{"formula": "Tl3InO6", "sg": "No. 148", "xc": "HSE06", "total spin moment [μB/formula unit]": 0.00}
{"formula": "Ga2GeSi2As2Se2", "sg": "No. 4", "xc": "r2SCANh", "magnetic moment [μB/formula unit]": 0.00}
{"formula": "Al2AsP", "sg": "No. 26", "xc": "HSEsol", "total spin moment [μB/formula unit]": 0.00}
{"formula": "ScHf5Co6", "sg": "No. 71", "xc": "r2SCAN", "net magnetic moment [μB/formula unit]": 5.08}
{"formula": "Ba2ErTaO6", "sg": "No. 225", "xc": "PBEsol+SOC", "remark": "another spin order may be lower", "net magnetic moment [μB per formula unit]": 2.87}
{"formula": "RaI2", "sg": "No. 62", "xc": "r2SCAN+rVV10", "magnetic moment [μB/formula unit]": 0.00}
{"formula": "VNiPt14", "sg": "No. 123", "xc": "r2SCAN", "net moment [μB/formula unit]": 0.00}
{"formula": "HoFeC2", "sg": "Amm2", "xc": "PBEsol", "remark": "4f moments left out", "total spin moment per formula unit [μB]": 0.83}
{"formula": "La5Zn3P3O5Br2", "sg": "No. 129", "xc": "r2SCAN", "total magnetic moment per formula unit [μB]": 0.00}
{"formula": "Ca4TiN4", "sg": "No. 2", "xc": "HSE06", "net magnetic moment [μB per formula unit]": 0.00}
{"formula": "Rb2UZr2Se6", "sg": "C2/m", "xc": "r2SCAN+rVV10", "net magnetic moment per formula unit [μB]": 3.75}
{"formula": "MnAg5", "sg": "No. 65", "xc": "r2SCAN", "remark": "another spin order may be lower", "total magnetic moment per formula unit [μB]": 4.47}
{"formula": "full-Heusler Mn2VAl", "xc": "BEEF-vdW", "magnetic moment [μB per formula unit]": 2.0}
{"formula": "Fe6TlSn", "sg": "No. 123", "xc": "AM05", "remark": "another spin order may be lower", "magnetic moment [μB/formula unit]": 13.43}
{"formula": "Li4Al20O31", "sg": "No. 146", "xc": "r2SCAN", "total magnetic moment per formula unit [μB]": 0.00}
{"formula": "MnFeCo2Ni4", "sg": "Pmm2", "xc": "PBE", "remark": "another spin order may be lower", "magnetic moment per formula unit [μB]": 10.20}